optB88-vdW predicts that hexagonal Ti₅WC₆ (P6̄m2) has a unit-cell volume (12 atoms) of 129.0 Å³. HSE06+D3 predicts that trigonal Ga₂Se₃ (P3̄m1) has a cell volume V of 105.5 Å³ and a number of atoms in the cell of 5. PET-MAD-S 1.6 (machine-learned potential) predicts that monoclinic Al₂BNP₂ (Cm) has a volume of the conventional unit cell of 166.6 Å³ and a number of atoms in the cell of 12. PET-OMat-S (machine-learned potential) gives tetragonal Au₅Co₃ (P4mm) a cell volume (8 atoms) of 123.5 Å³ and a volume per atom of 15.43 Å³. r2SCAN predicts that tetragonal Pb₂ZnBeAs₄ (I4̄) has a unit cell volume of 400.2 Å³, a number of formula units Z of 2 and a volume per atom of 25.01 Å³. r2SCAN+U+rVV10 predicts that tetragonal CrLiGeO₄ (P4₃22) has a conventional cell volume (Z = 4) of 274.4 Å³. r2SCAN gives orthorhombic Al₃Cu₂Ca₃ (Pnma) a volume of the conventional unit cell of 706.6 Å³ and a number of atoms in the cell of 32. LDA predicts that tetragonal InCuSiS₄ (I4̄) has a unit cell volume (14 atoms) of 285.7 Å³. LDA predicts that CsI3 (I4/mmm) has a cell volume V of 312.1 Å³ and a number of formula units Z of 2. PBEsol gives ScCuSSe (C2/m) a volume of the conventional unit cell (Z = 4) of 301.3 Å³. PBEsol gives trigonal AlBNSb (P3m1) a unit cell volume of 57.56 Å³ and a number of atoms in the cell of 4. RPBE predicts that Co2TiGa (Fm-3m) has a cell volume V (Z = 4) of 203.7 Å³ and a volume per atom of 12.73 Å³. PET-OMAD-S (machine-learned potential) gives orthorhombic Pd₆Sc₃Lu₂Y (Immm) a cell volume of 449.4 Å³ and a number of formula units Z of 2. r2SCAN predicts that monoclinic PdSm₄O₇ (C2/m) has a volume of the conventional unit cell (24 atoms) of 338.4 Å³ and a volume per atom of 14.10 Å³. LDA gives RbCdInI4Br2 (C2) (remark: doubtful: it relaxed to a cell whose proportions differ from the given one's by over 8%) a cell volume (Z = 2) of 657.1 Å³. r2SCAN gives triclinic W₁₂Sc₇CoO₄₈ (P1) a unit cell volume (Z = 1) of 1210 Å³ and a volume per atom of 17.80 Å³. HSE06+D3 gives ScAgTe2 (R3m) a volume of the unit cell (hexagonal axes, Z = 3) of 344.4 Å³. PBEsol gives CaMn7O12 (Im-3) (remark: not the ground state) a volume of the conventional unit cell of 391.6 Å³, a number of atoms in the cell of 40 and a volume per atom of 9.791 Å³. HSE06+D3(BJ) gives cubic NbSe₂ (Pa3̄) a volume of the conventional unit cell (Z = 4) of 246.3 Å³. vdW-DF-cx predicts that trigonal VNbC (P3m1) has a unit cell volume (Z = 1) of 37.12 Å³. rev-vdW-DF2 gives rhombohedral In₄C₂Ge (R3m) a cell volume V (hexagonal axes) of 437.1 Å³ and a number of atoms in the cell of 21. PET-OMat-S (machine-learned potential) predicts that B2 CdAg has a unit-cell volume (2 atoms) of 39.04 Å³ and a volume per atom of 19.52 Å³. PET-MAD-S 1.6 (machine-learned potential) gives rhombohedral KFrBr₂ (R3̄m) a volume of the unit cell (hexagonal axes) of 525.4 Å³ and a number of formula units Z of 3. r2SCAN+rVV10 gives hexagonal BeTiB (P6̄m2) a unit cell volume (3 atoms) of 29.01 Å³.